Computed values

We ran PBE0 on substitutional C on the N site next to substitutional Mg on the B site in h-boron nitride (space group P6₃/mmc) and found that its binding energy (C_N[0] + Mg_B[+1] → (C_N–Mg_B)[+1], isolated defects minus complex) is 0.87 eV and its binding energy (C_N[0] + Mg_B[0] → (C_N–Mg_B)[0], isolated defects minus complex) is 1.07 eV.

When substitutional Mg on the Al site next to substitutional Si on the Al site in α-aluminum oxide (space group R3̄c) is calculated with HSE06 hybrid DFT (remark: some electrons of Mg_Al–Si_Al(-4) may be the host's own; some electrons of Si_Al(-3) may be the host's own), the binding energy (Fermi energy at the conduction band edge, isolated defects minus complex) is -0.60 eV.

We ran HSE06 hybrid DFT on the Li interstitial next to the O interstitial in silicon and found that its binding energy (Liᵢ[+1] + Oᵢ[0] → (Liᵢ–Oᵢ)[+1], isolated defects minus complex) is 0.40 eV.

We ran HSE06 hybrid DFT on As on Ga's site next to N on As's site in zinc-blende GaAs (space group F-43m) and found that its binding energy (Fermi energy at the valence band edge, isolated defects minus complex) is -0.32 eV, its binding energy (Fermi energy at mid-gap, isolated defects minus complex) is 0.84 eV, its binding energy (Fermi energy at the conduction band edge, isolated defects minus complex) is 1.02 eV and its binding energy (neutral defects, isolated defects minus complex) is 1.02 eV.